First-principles data

At the r²SCAN+U level, the lithium manganese chloride Li5MnCl8 in Cmmm, #65 shows an energy above hull (E_hull) of 4 meV per atom and a density of 2.30 g/cm³.